{"formula": "Ge-III", "xc": "PBEsol", "cell volume V (12 atoms) [Å³]": 245.4}
{"formula": "tetragonal ruthenium copper aluminum silicide RuCu2AlSi", "sg": "P4/mmm", "xc": "r²SCAN", "cell volume V (Z = 2) [Å³]": 123.7}
{"formula": "orthorhombic ZnSiAsP", "sg": "I212121", "xc": "r2SCAN+SOC", "cell volume V [Å³]": 322.2, "number of formula units Z": 4}
{"formula": "tetragonal IrNiSn4 intermetallic", "sg": "P4/mmm", "xc": "r²SCAN", "cell volume V [Å³]": 124.4, "number of formula units Z": 1, "volume per atom [Å³]": 20.73}
{"formula": "full-Heusler Co2MnGa", "xc": "r²SCAN", "cell volume V (Z = 4) [Å³]": 183.0}
{"formula": "Mn4Ru4Rh4Si3Ge", "sg": "P-43m", "xc": "PET-OMat-S (machine-learned potential)", "cell volume V [Å³]": 212.9, "number of atoms in the cell": 16}
{"formula": "orthorhombic potassium zinc antimonide K4ZnSb2", "sg": "C2221", "xc": "PBEsol", "cell volume V (28 atoms) [Å³]": 1055}
{"formula": "monoclinic scandium gallium oxide Sc3GaO", "sg": "C2/c", "xc": "HISS", "cell volume V [Å³]": 354.8, "number of atoms in the cell": 20}
{"formula": "trigonal calcium magnesium phosphide CaMg2P2", "sg": "P-3m1", "xc": "r²SCAN", "cell volume V (Z = 1) [Å³]": 107.6, "volume per atom [Å³]": 21.52}
{"formula": "monoclinic nickel aluminum titanium oxide Ni4Al2Ti9O25", "sg": "P21", "xc": "r2SCAN+U", "cell volume V (Z = 2) [Å³]": 889.6}
{"formula": "hexagonal yttrium niobium boride YNb2B6", "sg": "P6/mmm", "xc": "OFR2", "cell volume V (Z = 1) [Å³]": 89.50}
{"formula": "tetragonal BeZnGe2Sb4", "sg": "I-42m", "xc": "HSE06", "cell volume V (Z = 2) [Å³]": 428.6}